Calculated properties

NaReO4 (P3121) by r2SCAN meta-GGA -> density 3.54 g/cm³, energy above competing phases 65 meV/atom, cohesive energy 5.25 eV/atom; vs measured: NaReO4 (I41/a): density = 5.39 g/cm³ (298 K)
RbIn4 (I4/mmm) by r²SCAN+rVV10 -> spin polarisation of the current, negative for the minority spin 0.0 %, root-mean-square Fermi velocity 9.45 10⁵ m/s, lowest plasma frequency of any direction 2.68 eV, resistivity times mean free path 23.9 10⁻¹⁶ Ω m², resistivity times mean free path, along the best axis 18.2 10⁻¹⁶ Ω m², resistivity times mean free path, along the worst axis 62.3 10⁻¹⁶ Ω m²